DFT results

* tetragonal PdBi₂: r²SCAN bulk modulus 55 GPa
* Zn₃Pt₂Ni (space group P4/mmm): r²SCAN (remark: metallic, and in good metals electrons carry most of the heat) bulk over shear modulus 2.70, longitudinal sound speed 4.57 km/s, transverse sound speed 2.28 km/s, mean sound speed 2.55 km/s, Debye temperature 321 K, minimum lattice thermal conductivity 0.90 W/(m K)
* La3YGe2 (space group Immm): r²SCAN magnetic moment 0.00 μB/atom
* In₃Al₂P₂Bi₃ (space group R3m), keeping the In₃Al₂P₂Sb₃ lattice: HSE computed band gap 0.00 eV
* CsAl(SO4)2 (space group P-3m1), electrons: HSE06 + spin-orbit coupling Seebeck coefficient at 900 K (doping 1e+18 per cm³) -550 μV/K, Seebeck coefficient at 900 K (doping 1e+19 per cm³) -353 μV/K, Seebeck coefficient at 900 K (doping 1e+20 per cm³) -168 μV/K
* (001)-oriented InAuLa surface (space group Pnma), 12.3 Å slab: r²SCAN surface energy 1.06 J/m2
* NbTaAsSb (space group Cm): PET-MAD-S 1.6 (machine-learned potential) bulk modulus 145 GPa
* SrBaSb₄ (space group Pm), (1+1) SL: LDA density of states within about 0.4 eV of the Fermi level 0.244 states/eV per atom
* BaAg2PuCl8 (space group P-1): r²SCAN+rVV10 magnetic moment 0.33 μB/atom
* Y₄N₂Te₂S (space group C2/m), holes: HSE06 + spin-orbit coupling Seebeck coefficient at 900 K (doping 1e+18 per cm³) 632 μV/K, Seebeck coefficient at 900 K (doping 1e+19 per cm³) 434 μV/K, Seebeck coefficient at 900 K (doping 1e+20 per cm³) 243 μV/K, Seebeck coefficient at 900 K (doping 1e+21 per cm³) 105 μV/K
* PtBa₈Si₂O₁₄ (space group C2/m), holes: r²SCAN + spin-orbit coupling (remark: The holes are so heavy that they may hop rather than move in bands, which the calculation assumes) Seebeck coefficient at 900 K (doping 1e+18 per cm³) 745 μV/K, Seebeck coefficient at 900 K (doping 1e+19 per cm³) 546 μV/K, Seebeck coefficient at 900 K (doping 1e+20 per cm³) 347 μV/K, Seebeck coefficient at 900 K (doping 1e+21 per cm³) 138 μV/K
* MoCu₃AsSe₃ (space group Cm): HSE computed band gap 1.21 eV
* Mn₂NiCo (space group P4/mmm): r²SCAN density 7.894 g/cm³, mean distance to the nearest neighbour 2.496 Å, mean distance from Ni to its 8 nearest neighbours 2.496 Å, mean distance from Co to its 8 nearest neighbours 2.496 Å
* C₇H₉NO₂S (space group P1): HSE06+D3 (remark: doubtful) hole mass (harmonic mean over directions) 4.246 m_e
* (101̄0)-oriented Al₄B₆O₁₅ surface (space group R3), O termination above B (out of BO₂), O, BO (out of B₄O₄) and O, from the bulk band edges: HSE surface ionization energy 9.44 eV
* Ta₂Ti₂MgN₅ (space group R3̄m): r²SCAN bulk modulus 284 GPa
* Rh₆HfY₅ (space group Immm): r²SCAN computed band gap with spin-orbit coupling 0.00 eV
* LaNiCuAl (space group R3m), (10-11) surface, ending in half a plane of Al over Cu: r²SCAN work function 4.01 eV
* sursassite (Mn₂Al₃Si₃O₁₄H₃): r²SCAN+U (remark: in its own antiferromagnetic order) magnetic moment 0.00 μB/atom
* LaRbSe₂ (space group R3̄m): r²SCAN+rVV10 energy above hull 0.0 meV/atom, cohesive energy 4.70 eV/atom, density 4.72 g/cm³
* V₂Ta₂PbO₁₁ (space group R3̄m), holes: r²SCAN + spin-orbit coupling Seebeck coefficient at 900 K (doping 1e+18 per cm³) 822 μV/K, Seebeck coefficient at 900 K (doping 1e+19 per cm³) 623 μV/K, Seebeck coefficient at 900 K (doping 1e+20 per cm³) 426 μV/K, Seebeck coefficient at 900 K (doping 1e+21 per cm³) 234 μV/K
* Be₂SrF₆ (space group C2/c): r²SCAN quadrupole coupling size (Be) 0.401 MHz, highest NQR line (Be) 0.211 MHz
* TiMnGe (space group P-62m), (20-21) surface, no spin: GGA-PBEsol work function 4.35 eV
* Ca3Pt7Si2 (space group R-3m): r²SCAN states at Fermi level with spin-orbit coupling 0.34 per eV per atom, cohesive energy with spin-orbit coupling 5.29 eV/atom